When YbSiO₄H₂ (No. 14) is calculated with r2SCAN+rVV10, the calculated energy gap is 0.08 eV.
We ran SOGGA on TiCo₃CuAl intermetallic (No. 38) and found that its mean atomic volume is 11.6 Å³ per atom.
When WMn₂Ni₉ intermetallic (No. 123) is calculated with r²SCAN, the E_f is -0.14 eV/atom.
When B at the Si position in ruthenium aluminum silicide Ru₃Al₂Si₃ (No. 2) (Wyckoff position 2i (0.27, 0.03, 0.52), at the chemical potential limit that most favours the defect) is calculated with r2SCAN with HSE06 band edges, the energy of formation for net charge 0 with the electron chemical potential at the VBM is 0.63 eV and the energy of formation for net charge -1 with the electron chemical potential at the VBM is 0.64 eV.
When the (10-17) facet of tantalum hemicarbide (Ta₂C) (No. 166) is calculated with r²SCAN, the E_surf is 2.78 J/m2.
When C₁₆H₂₆B₂N₂O₈ (No. 1) is calculated with HSE, the calculated lowest direct bandgap is 5.21 eV and the calculated E_gap with SO coupling is 5.21 eV.
When RhPt₃ intermetallic (No. 47) is calculated with r²SCAN, the magnetic ordering temperature in the mean-field approximation is 525 K, the θ_CW is 466 K and the total magnon bandwidth W_mag is 845 meV.
We ran r2SCAN+rVV10 on F-43m BeS(100) on P42/nmc Zn3P2(001) and found that its interface separation energy is 1.02 J/m2, its minimum distance across the interface d_min is 2.04 Å and its dipole-induced potential shift at the interface is 1.63 eV.
When AlAgTeSe (110) (No. 24) (terminated by AgAlTe₂ over Se, from the bulk band edges) is calculated with r2SCAN+rVV10, the valence band maximum below the vacuum level is 5.72 eV.
We ran r²SCAN on a hole trapped by its own lattice distortion in cadmium diphosphide (CdP₂) (No. 98) (remark: no self-trapped carrier was found) and found that its polaron stabilization energy is 0.00 eV.
When an orthorhombic CuTe(001)/pyrite-type PdAs₂(110) stack, fit 2 is calculated with r2SCAN+rVV10, the interface separation energy is 0.432 J/m2, the minimum distance across the interface d_min is 2.80 Å and the Φ(CuTe) − Φ(PdAs₂) is -0.130 eV.
When the cadmium zinc selenide CdZnSe₂ (No. 62) is calculated with HSE, the electronic contribution to the dielectric constant is 6.69, the refraction index is 2.59, the birefringence is 0.111, the reflectance in the transparent region below the gap is 0.196 and the α_el is 15.2 Å³ per formula unit.